DFT results

| crystal | symmetry | case | lab value | functional | result |
|---|---|---|---|---|---|
| C₁₅H₁₀BrClO₂S | P1̄, no. 2 | - | - | hybrid DFT (HSE06) | computed band gap 4.33 eV |
| α-V₂O₅ | Pmmn, no. 59 | - | - | r²SCAN+rVV10 | mean on site force constant (V) 618 N/m; mean on site force constant (O) 269 N/m |
| W₂Co₃Ni₃ | R32, no. 155 | +1.5% (0001) biaxial strain | - | DFT (r2SCAN) | volume 11.8 Å³/atom |
| NaAsS₂ | P2₁/c, no. 14 | - | density 2.86 g/cm³ (monoclinic, directly measured density) | DFT (r2SCAN) | energy above hull 0.0 meV/atom; cohesive energy 3.18 eV/atom; density 2.84 g/cm³ |